DFT results

PtAcSb in P2₁3 by r²SCAN+rVV10 -> elastic shear modulus 27.7 GPa, modulus of elasticity 74.7 GPa
ZnHf₄C₂N in R3̄m by r2SCAN meta-GGA -> elastic shear modulus 131 GPa, modulus of elasticity 316 GPa